Calculated properties

* Al1 Cu2 Ni1 in R-3m: PET-OMat-S (machine-learned potential) conventional cell volume (hexagonal axes, Z = 3) 147.7 Å³
* Al5N2As2Sb in R3m: PBEsol conventional cell volume (hexagonal axes, Z = 3) 542.2 Å³
* C15H17NO in P21: r²SCAN+rVV10 conventional cell volume 595.0 Å³, number of atoms in the cell 68, volume per atom 8.750 Å³
* Al5 La5 N1 O23 Sc4 Si1 Y1 in C2: HSE06 conventional cell volume 2016 Å³, number of atoms in the cell 160
* Al2 As1 Bi1 In2 Sb2 in Fmm2: HSE06 conventional cell volume (32 atoms) 989.8 Å³, volume per atom 30.93 Å³
* Fe1 Se4 Ta4 Te4 in F-43m: r2SCAN (remark: not the ground state) conventional cell volume (Z = 4) 1308 Å³, volume per atom 25.15 Å³
* Bi2 C2 K1 Na2 O13 Rb1 Si2 in P1: r²SCAN+rVV10 conventional cell volume (Z = 1) 314.4 Å³
* Ca1 H1 P1 in P21/m: r2SCAN conventional cell volume (Z = 2) 106.5 Å³